Computed values

[r2SCAN+rVV10 shifted to the HSE06 gap] ScPaI6 (C2/m): computed onset energy in excess of the band gap E_g = 0.12 eV, absorption threshold for vertical transitions at α = 10 μm⁻¹ = 1.09 eV, direct absorption coefficient at 589 nm = 1.9 per μm, ideal PCE at 0.5 μm absorber thickness (direct transitions only) = 26.3 %
[r2SCAN+rVV10 shifted to the HSE06 gap] CsLiTlSb (R3m): computed onset energy in excess of the band gap E_g = 0.33 eV, absorption threshold for vertical transitions at α = 10 μm⁻¹ = 1.69 eV, direct absorption coefficient at 589 nm = 31 per μm, ideal PCE at 0.5 μm absorber thickness (direct transitions only) = 21.0 %
[r2SCAN shifted to the HSE06 gap] Tl2PtF5 (Immm): computed onset energy in excess of the band gap E_g = 0.01 eV, absorption threshold for vertical transitions at α = 10 μm⁻¹ = 2.59 eV, direct absorption coefficient at 589 nm = 0.00 per μm, ideal PCE at 0.5 μm absorber thickness (direct transitions only) = 10.9 %
[r2SCAN+rVV10 shifted to the HSE06 gap] Na3LaU2Te6 (C2/m): computed onset energy in excess of the band gap E_g = 0.03 eV, absorption threshold for vertical transitions at α = 10 μm⁻¹ = 1.54 eV, direct absorption coefficient at 589 nm = 14 per μm, ideal PCE at 0.5 μm absorber thickness (direct transitions only) = 31.8 %
[r2SCAN+rVV10 shifted to the HSE06 gap] NaTl2GaI4 (P2/m): computed onset energy in excess of the band gap E_g = 0.27 eV, absorption threshold for vertical transitions at α = 10 μm⁻¹ = 3.23 eV, direct absorption coefficient at 589 nm = 0.00 per μm, ideal PCE at 0.5 μm absorber thickness (direct transitions only) = 12.7 %
[r2SCAN+rVV10 shifted to the HSE06 gap] Rb2KPdO2 (Pnnm): computed onset energy in excess of the band gap E_g = 0.06 eV, absorption threshold for vertical transitions at α = 10 μm⁻¹ = 1.93 eV, direct absorption coefficient at 589 nm = 0.00 per μm, ideal PCE at 0.5 μm absorber thickness (direct transitions only) = 10.2 %
[r2SCAN+rVV10 shifted to the HSE06 gap] PtOF2 (Pca21): computed onset energy in excess of the band gap E_g = 0.23 eV, absorption threshold for vertical transitions at α = 10 μm⁻¹ = 3.01 eV, direct absorption coefficient at 589 nm = 0.00 per μm, ideal PCE at 0.5 μm absorber thickness (direct transitions only) = 9.0 %
[r2SCAN+U shifted to the HSE06 gap] NaCuNiF6 (P-31c): computed onset energy in excess of the band gap E_g = 0.00 eV, absorption threshold for vertical transitions at α = 10 μm⁻¹ = 2.65 eV, direct absorption coefficient at 589 nm = 0.00 per μm, ideal PCE at 0.5 μm absorber thickness (direct transitions only) = 7.3 %
[r2SCAN+rVV10 shifted to the HSE06 gap] Ba2SrBi2 (Ibam): computed onset energy in excess of the band gap E_g = 0.44 eV, absorption threshold for vertical transitions at α = 10 μm⁻¹ = 1.94 eV, direct absorption coefficient at 589 nm = 17 per μm, ideal PCE at 0.5 μm absorber thickness (direct transitions only) = 18.2 %
[r2SCAN+U shifted to the HSE06 gap] MnCrNbO6 (P42nm): computed onset energy in excess of the band gap E_g = 0.16 eV, absorption threshold for vertical transitions at α = 10 μm⁻¹ = 3.24 eV, direct absorption coefficient at 589 nm = 0.00 per μm, ideal PCE at 0.5 μm absorber thickness (direct transitions only) = 9.5 %
[r2SCAN+rVV10 shifted to the HSE06 gap] C24H24O2S6 (P-1): computed onset energy in excess of the band gap E_g = 0.02 eV, absorption threshold for vertical transitions at α = 10 μm⁻¹ = 0.84 eV, ideal PCE at 0.5 μm absorber thickness (direct transitions only) = 22.3 %
[r2SCAN+rVV10 shifted to the HSE06 gap] LiBaSb (P63/mmc): computed onset energy in excess of the band gap E_g = 0.23 eV, absorption threshold for vertical transitions at α = 10 μm⁻¹ = 2.05 eV, direct absorption coefficient at 589 nm = 13 per μm, ideal PCE at 0.5 μm absorber thickness (direct transitions only) = 25.3 %
[r2SCAN shifted to the HSE06 gap] Fr2AmF8 (I4/mmm): computed onset energy in excess of the band gap E_g = 0.16 eV, absorption threshold for vertical transitions at α = 10 μm⁻¹ = 2.84 eV, direct absorption coefficient at 589 nm = 0.00 per μm, ideal PCE at 0.5 μm absorber thickness (direct transitions only) = 9.8 %
[r2SCAN shifted to the HSE06 gap] Cu2SiSe3 (Cc): computed onset energy in excess of the band gap E_g = 0.08 eV, absorption threshold for vertical transitions at α = 10 μm⁻¹ = 2.02 eV, direct absorption coefficient at 589 nm = 12 per μm, ideal PCE at 0.5 μm absorber thickness (direct transitions only) = 30.5 %
[r2SCAN shifted to the HSE06 gap] BaSi2P2 (P42mc): computed onset energy in excess of the band gap E_g = 0.69 eV, absorption threshold for vertical transitions at α = 10 μm⁻¹ = 2.33 eV, direct absorption coefficient at 589 nm = 1.8 per μm, ideal PCE at 0.5 μm absorber thickness (direct transitions only) = 14.0 %
[r2SCAN+U+rVV10 shifted to the HSE06 gap] KBa2MnCl8 (P-1): computed onset energy in excess of the band gap E_g = 0.06 eV, absorption threshold for vertical transitions at α = 10 μm⁻¹ = 2.19 eV, direct absorption coefficient at 589 nm = 1.5 per μm, ideal PCE at 0.5 μm absorber thickness (direct transitions only) = 19.4 %
[r2SCAN shifted to the HSE06 gap] LiBC (P63/mmc): computed onset energy in excess of the band gap E_g = 0.33 eV, absorption threshold for vertical transitions at α = 10 μm⁻¹ = 1.96 eV, direct absorption coefficient at 589 nm = 46 per μm, ideal PCE at 0.5 μm absorber thickness (direct transitions only) = 19.1 %
[r2SCAN+rVV10 shifted to the HSE06 gap] Ca4Te3S (P2/c): computed onset energy in excess of the band gap E_g = 0.99 eV, absorption threshold for vertical transitions at α = 10 μm⁻¹ = 3.46 eV, direct absorption coefficient at 589 nm = 0.00 per μm, ideal PCE at 0.5 μm absorber thickness (direct transitions only) = 1.8 %
[r2SCAN+U shifted to the HSE06 gap] InTiMoO6 (P42nm): computed onset energy in excess of the band gap E_g = 0.06 eV, absorption threshold for vertical transitions at α = 10 μm⁻¹ = 3.14 eV, direct absorption coefficient at 589 nm = 0.36 per μm, ideal PCE at 0.5 μm absorber thickness (direct transitions only) = 16.6 %
[r2SCAN+rVV10 shifted to the HSE06 gap] Pb7Bi4Se13 (C2/m): computed onset energy in excess of the band gap E_g = 0.42 eV, absorption threshold for vertical transitions at α = 10 μm⁻¹ = 1.82 eV, direct absorption coefficient at 589 nm = 27 per μm, ideal PCE at 0.5 μm absorber thickness (direct transitions only) = 21.5 %
[r2SCAN+rVV10 shifted to the HSE06 gap] Rb2PtI4 (I4/mmm): computed onset energy in excess of the band gap E_g = 0.94 eV, absorption threshold for vertical transitions at α = 10 μm⁻¹ = 3.55 eV, direct absorption coefficient at 589 nm = 0.00 per μm, ideal PCE at 0.5 μm absorber thickness (direct transitions only) = 2.2 %
[r2SCAN shifted to the HSE06 gap] Na4AgPd3O8 (C2/m): computed onset energy in excess of the band gap E_g = 0.02 eV, absorption threshold for vertical transitions at α = 10 μm⁻¹ = 2.04 eV, ideal PCE at 0.5 μm absorber thickness (direct transitions only) = 20.4 %
[r2SCAN+rVV10 shifted to the HSE06 gap] NiPSe3 (nickel phosphorus triselenide) (C2/m): computed onset energy in excess of the band gap E_g = 0.02 eV, absorption threshold for vertical transitions at α = 10 μm⁻¹ = 2.57 eV, direct absorption coefficient at 589 nm = 0.00 per μm, ideal PCE at 0.5 μm absorber thickness (direct transitions only) = 13.6 %
[r2SCAN+U shifted to the HSE06 gap] NaNb2WO8 (P-1): computed onset energy in excess of the band gap E_g = 0.38 eV, absorption threshold for vertical transitions at α = 10 μm⁻¹ = 1.65 eV, direct absorption coefficient at 589 nm = 11 per μm, ideal PCE at 0.5 μm absorber thickness (direct transitions only) = 20.3 %
[r2SCAN+rVV10 shifted to the HSE06 gap] Ca3DySb3 (Cc) (remark: 4f levels left out): computed onset energy in excess of the band gap E_g = 0.32 eV, absorption threshold for vertical transitions at α = 10 μm⁻¹ = 1.64 eV, direct absorption coefficient at 589 nm = 34 per μm, ideal PCE at 0.5 μm absorber thickness (direct transitions only) = 22.1 %
[r2SCAN+rVV10 shifted to the HSE06 gap] Ag2InGaTe2Se2 (C2): computed onset energy in excess of the band gap E_g = 0.06 eV, absorption threshold for vertical transitions at α = 10 μm⁻¹ = 2.35 eV, direct absorption coefficient at 589 nm = 7.1 per μm, ideal PCE at 0.5 μm absorber thickness (direct transitions only) = 30.8 %
[r2SCAN+rVV10 shifted to the HSE06 gap] NaMnScTe3 (Cmcm): computed onset energy in excess of the band gap E_g = 0.11 eV, absorption threshold for vertical transitions at α = 10 μm⁻¹ = 2.12 eV, direct absorption coefficient at 589 nm = 9.0 per μm, ideal PCE at 0.5 μm absorber thickness (direct transitions only) = 23.5 %
[r2SCAN+U shifted to the HSE06 gap] NiPt2F8 (C2/m): computed onset energy in excess of the band gap E_g = 0.12 eV, absorption threshold for vertical transitions at α = 10 μm⁻¹ = 3.07 eV, direct absorption coefficient at 589 nm = 0.00 per μm, ideal PCE at 0.5 μm absorber thickness (direct transitions only) = 5.0 %
[r2SCAN shifted to the HSE06 gap] Sr2CdPuO6 (P21/c): computed onset energy in excess of the band gap E_g = 0.11 eV, absorption threshold for vertical transitions at α = 10 μm⁻¹ = 4.08 eV, direct absorption coefficient at 589 nm = 0.00 per μm, ideal PCE at 0.5 μm absorber thickness (direct transitions only) = 4.1 %
[r2SCAN+rVV10 shifted to the HSE06 gap] Mg2ScCl6 (P-1): computed onset energy in excess of the band gap E_g = 0.16 eV, absorption threshold for vertical transitions at α = 10 μm⁻¹ = 1.79 eV, ideal PCE at 0.5 μm absorber thickness (direct transitions only) = 18.0 %
[r2SCAN+U shifted to the HSE06 gap] LiY5Mo2O12 (Cm): computed onset energy in excess of the band gap E_g = 0.17 eV, absorption threshold for vertical transitions at α = 10 μm⁻¹ = 3.75 eV, direct absorption coefficient at 589 nm = 0.40 per μm, ideal PCE at 0.5 μm absorber thickness (direct transitions only) = 10.4 %
[r2SCAN+rVV10 shifted to the HSE06 gap] K3Pr2DyTe6 (C2/m) (remark: 4f levels left out): computed onset energy in excess of the band gap E_g = 0.80 eV, absorption threshold for vertical transitions at α = 10 μm⁻¹ = 2.80 eV, direct absorption coefficient at 589 nm = 0.00 per μm, ideal PCE at 0.5 μm absorber thickness (direct transitions only) = 6.2 %